Computed values

## orthorhombic AlLa4Pd3 (space group Pmm2)
DFT (r2SCAN) results
electrons per atom (filled shells, La 5d): 2.1
band centre from the Fermi level (filled shells, La 5d): -1.94 eV
electrons per atom (filled shells, La 4f): 0.1
band centre from the Fermi level (filled shells, La 4f): -1.90 eV
electrons per atom (filled shells, Pd 4d): 9.2
band centre from the Fermi level (filled shells, Pd 4d): -3.37 eV

## monoclinic BiO3Pd (space group P21/m)
DFT (r2SCAN) results
electrons per atom (filled shells, O 2p): 4.9
band centre from the valence band top (filled shells, O 2p): -3.62 eV

## LaNiRh (space group P-6m2)
DFT (r2SCAN) results
electrons per atom (filled shells, Rh 4d): 8.4
band centre from the Fermi level (filled shells, Rh 4d): -2.27 eV

## monoclinic GaNiPd (space group Cm)
DFT (r2SCAN) results
electrons per atom (filled shells, Ga 4p): 2.2
band centre from the Fermi level (filled shells, Ga 4p): -4.11 eV

## monoclinic Ba2PdSn2 (space group C2/m)
DFT (r2SCAN) results
electrons per atom (filled shells, Ba 5p): 6.0
band centre from the Fermi level (filled shells, Ba 5p): -13.93 eV
electrons per atom (filled shells, Pd 4d): 9.5
band centre from the Fermi level (filled shells, Pd 4d): -2.74 eV
electrons per atom (filled shells, Sn 5s): 1.6
band centre from the Fermi level (filled shells, Sn 5s): -6.96 eV

## monoclinic Ge4Ir2Pt (space group C2/m)
DFT (r2SCAN) results
electrons per atom (filled shells, Ir 5d): 8.1
band centre from the Fermi level (filled shells, Ir 5d): -3.10 eV
electrons per atom (filled shells, Pt 5d): 8.9
band centre from the Fermi level (filled shells, Pt 5d): -4.42 eV
electrons per atom (filled shells, Ge 4s): 1.5
band centre from the Fermi level (filled shells, Ge 4s): -8.89 eV

## Bi(SO4)(OH) (space group P21/c)
DFT (r2SCAN) results
electrons per atom (filled shells, S 3p): 1.2
band centre from the valence band top (filled shells, S 3p): -6.23 eV
electrons per atom (filled shells, O 2p): 4.9
band centre from the valence band top (filled shells, O 2p): -3.04 eV

## monoclinic Cl6FeTh (space group C2/c)
r²SCAN+U+rVV10 results
electrons per atom (filled shells, Fe 3d): 6.2
band centre from the valence band top (filled shells, Fe 3d): -3.49 eV
electrons per atom (filled shells, Th 6d): 2.0
electrons per atom (filled shells, Th 5f): 0.6
band centre from the valence band top (filled shells, Th 5f): -1.92 eV
electrons per atom (filled shells, Cl 3p): 5.4

## monoclinic Ca3Pd2Sb4 (space group C2/m)
r²SCAN+rVV10 results
electrons per atom (filled shells, Pd 4d): 9.5
band centre from the Fermi level (filled shells, Pd 4d): -3.28 eV
electrons per atom (filled shells, Sb 5s): 1.7
band centre from the Fermi level (filled shells, Sb 5s): -9.70 eV
electrons per atom (filled shells, Sb 5p): 4.0
band centre from the Fermi level (filled shells, Sb 5p): -3.12 eV

## Tb11Ni4In9 (space group Cmmm)
DFT (r2SCAN) results
electrons per atom (filled shells, Tb 5d): 2.2
band centre from the Fermi level (filled shells, Tb 5d): -2.06 eV
electrons per atom (filled shells, Ni 3d): 8.9
band centre from the Fermi level (filled shells, Ni 3d): -1.94 eV
electrons per atom (filled shells, In 5s): 1.1
band centre from the Fermi level (filled shells, In 5s): -5.89 eV

## tetragonal CrO6PdTi (space group P42nm)
DFT (r2SCAN) results
electrons per atom (filled shells, O 2p): 4.8
band centre from the valence band top (filled shells, O 2p): -3.67 eV

## BaPtP2 (space group P2/m)
DFT (r2SCAN) results
electrons per atom (filled shells, Ba 5p): 6.0
band centre from the Fermi level (filled shells, Ba 5p): -14.01 eV
electrons per atom (filled shells, Pt 5d): 8.9
band centre from the Fermi level (filled shells, Pt 5d): -4.13 eV
electrons per atom (filled shells, P 3p): 3.9
band centre from the Fermi level (filled shells, P 3p): -4.04 eV